{"compound": "CdZnSeTe", "space_group": "#156", "method": "PET-OMat-S (machine-learned potential)", "unit cell volume (4 atoms) [Å³]": 119.3}
{"compound": "V7Cr", "space_group": "#139", "method": "MACE-MPA-0 (machine-learned potential)", "unit cell volume [Å³]": 208.2, "number of atoms in the cell": 16}
{"compound": "K2AgBiCl6", "space_group": "#146", "method": "r²SCAN+rVV10", "unit cell volume (hexagonal axes) [Å³]": 861.9, "number of formula units Z": 3, "volume per atom [Å³]": 28.73}
{"compound": "BaPtAl6", "space_group": "P4/mmm", "method": "DFT-r2SCAN", "unit cell volume [Å³]": 165.7, "number of atoms in the cell": 8}
{"compound": "monoclinic Ga2O3", "method": "PET-MAD-S 1.6 (machine-learned potential)", "unit cell volume (20 atoms) [Å³]": 210.1}
{"compound": "W3Pt6Co2Cu", "space_group": "#65", "method": "DFT-PBEsol", "unit cell volume (24 atoms) [Å³]": 338.9}
{"compound": "cubic FeS2", "method": "DFT-PBEsol", "unit cell volume [Å³]": 151.1, "number of formula units Z": 4}
{"compound": "Al2PAs", "space_group": "Ima2", "method": "DFT-r2SCAN", "unit cell volume [Å³]": 693.8, "number of formula units Z": 8}